Simulation summary

CrMnKF$_{6}$ (F-43m, cubic) was studied in r2SCAN, where its total magnetic moment per formula unit equals 8.00 μB. Within LDA, AgTlMnTe2 (F222) is found to have a total spin moment of 0.00 μB per formula unit. Within HSE06, MnNbTa (Imma, orthorhombic) (remark: another spin order may be lower) is found to have a magnetic moment of 1.91 μB per formula unit. Within r2SCAN, MnLa$_{3}$As$_{3}$O (R3m, rhombohedral) is found to have a magnetic moment of 0.00 μB per formula unit.